First-principles data

Within r2SCAN+rVV10, NiBr2 (R-3m) is found to have a cell volume (hexagonal axes, Z = 3) of 209.5 Å³ and a volume per atom of 23.28 Å³. BaAg2SnSe3Te (P1) was studied in MS-B86bl, where its cell volume equals 250.7 Å³ and its number of formula units Z equals 1. Within LDA, CdCl2-type MnCl2 (remark: not the ground state) is found to have a cell volume (hexagonal axes, Z = 3) of 186.4 Å³ and a volume per atom of 20.72 Å³. Li4Si (P-3m1) was studied in HSE06, where its cell volume (Z = 1) equals 94.35 Å³. Within PET-MAD-S 1.6 (machine-learned potential), InYS2 (Cmme) is found to have a cell volume (Z = 4) of 366.4 Å³. Within LDA, RaPbSO6 (P312) is found to have a cell volume (9 atoms) of 131.7 Å³. Zr4V8W4CN7 (Fmm2) was studied in MACE-MPA-0 (machine-learned potential), where its cell volume (Z = 4) equals 1157 Å³. Within GGA-PBEsol, MoPt2 (C2/m) is found to have a cell volume of 89.19 Å³ and a number of formula units Z of 2. Within r²SCAN, ZnMg3 (P63/mmc) is found to have a cell volume (8 atoms) of 155.9 Å³. Within PET-OMat-S (machine-learned potential), NiPt7GeSi7 (Pm) is found to have a cell volume of 242.1 Å³ and a number of formula units Z of 1. Within r²SCAN, Li2LaAcSi2 (P-3m1) is found to have a cell volume (6 atoms) of 146.9 Å³ and a volume per atom of 24.49 Å³. Within r²SCAN, stannite CuZn2InS4 (I-42m) is found to have a cell volume (Z = 2) of 325.6 Å³. ErZr3Ru4 (Im-3m) was studied in r²SCAN, where its cell volume (16 atoms) equals 281.9 Å³. Cu3AgCd2Si2S4Te4 (C2) was studied in HSE06, where its cell volume equals 781.3 Å³ and its number of atoms in the cell equals 32. Mg3ZnTe4 (Pmm2) was studied in GGA-PBEsol, where its cell volume equals 255.6 Å³ and its number of atoms in the cell equals 8. SiSn (P63/mmc) was studied in PET-OMat-S (machine-learned potential), where its cell volume (4 atoms) equals 93.36 Å³.